Simulation summary

cubic ZrO2(110) (distorted by relaxation)/face-centered cubic Al(110) junction, which rearranged | r²SCAN+rVV10 (remark: this method missed its lab check) | bulk static dielectric constant of the film material along the film normal: 37.8 | optical permittivity ε_opt of the film material (bulk crystal, along the film normal): 5.33
SiO2(001) (I-42d)/body-centered cubic Nb(100) junction | r²SCAN+rVV10 (remark: this method missed its lab check) | bulk static dielectric constant of the film material along the film normal: 4.02 | optical permittivity ε_opt of the film material (bulk crystal, along the film normal): 2.21
cubic MgAl2O4(110)/body-centered cubic W(110) junction | r²SCAN+rVV10 (remark: this method missed its lab check) | bulk static dielectric constant of the film material along the film normal: 7.88 | optical permittivity ε_opt of the film material (bulk crystal, along the film normal): 2.94
P63/mmc BN(0001) on Fm-3m TaC(100) | r²SCAN+rVV10 (remark: this method missed its lab check) | bulk static dielectric constant of the film material along the film normal: 3.34 | optical permittivity ε_opt of the film material (bulk crystal, along the film normal): 2.77